Calculated properties

CaWO$_{4}$ [P2/c] by r2SCAN => bulk modulus of elasticity 68.2 GPa; vs experiment: CaWO4 (I41/a): bulk modulus = 78 GPa